First-principles data

calcium scandate in Fd-3m was studied in HSE, where its net spin moment equals 0.00 μB/atom.
CrCoRh6 in P4/mmm was studied in r²SCAN, where its net spin moment equals 0.00 μB/atom.
PrCd3O5 in R-3m was studied in r²SCAN (remark: 4f moments left out; the magnetic order is undecided), where its net spin moment equals 0.11 μB/atom.
GaGeS3 in P-31m was studied in r²SCAN+rVV10, where its net spin moment equals 0.00 μB/atom.